Crystal & Space group & Case & Method & Calculated energy gap including spin-orbit interaction [eV] & Calculated band-gap bowing [eV] & E$_g$ bowing b including spin-orbit effects [eV] \\
\hline
CdTe0.114Se0.886 & F-43m & random alloy & HSE & 1.33 & 0.62 & 0.73 \\